crystal  symmetry  theory  total-energy difference E − E_Fddd [meV per atom]
TiSi₂ (titanium disilicide)  #139  PET-OMAD-S (machine-learned potential)  196.6